Calculated properties

MnPt7 (Fm-3m) by r2SCAN, Reuss's bound at 300 K → Reuss bulk modulus KR at room temperature (r2SCAN) 237.1 GPa